Calculated properties

[r²SCAN] N1 O2 Ti2 (Pmmn): magnetic moment = 0.00 μB/formula unit